Computed values

Q: What does r²SCAN give for CaSc2O4 [Pnma, orthorhombic]?
A: The self-trapped electron level depth is 0.79 eV, the stabilization energy due to electron self-trapping is 0.13 eV and the depth of the small electron polaron state localised on scandium is 0.79 eV.

Task: estimate the GGA-PBEsol result for Ta4Al3Si3 [P2/c, monoclinic] (2/2 superlattice).
Answer: density of electronic states g(E) within roughly 0.4 eV on either side of the Fermi level 0.417 states/eV per atom

Q: What does r²SCAN give for Nb6W5Al [Immm, orthorhombic]?
A: The unscreened Drude plasma energy is 4.68 eV, the smallest principal value of unscreened ħω_p is 4.32 eV, the lowest plasmon energy is 22.72 eV, the localized surface plasmon resonance quality factor −ε_1/ε_2 at 633 nm is 0.16, the solar absorptivity of the opaque material is 36 % and the VLT (10 nm film) is 17 %.

Task: estimate the PET-MAD-S 1.6 (machine-learned potential) result for Na3WO3F3 [R3, rhombohedral] (under uniaxial strain of -1.2% in the [0001] direction).
Answer: average volume per atom 13.1 Å^3/atom

Q: What does G0W0 from r²SCAN, with spin-orbit coupling where it matters, averaged at 300 K, over all directions give for Ag2HgGeTe2S2 [C2, monoclinic]?
A: The mean effective mass of conduction electrons from one-shot GW is 0.13 m₀.

Q: What does r²SCAN give for Ba3Sr3Ca2 [Immm]?
A: The η_Q(Ca) is 0.39.

Q: What does r²SCAN+U give for SrCoF5 [C2/c, monoclinic]?
A: The magnetic moment is 0.00 μB/atom.

Q: What does r²SCAN give for KSi2BO6 [P212121, orthorhombic]?
A: The a-axis hole effective mass is 17 m₀, the hole mass parallel to the c-axis is 39 m₀ and the hole eff. mass (b direction) is 48 m₀.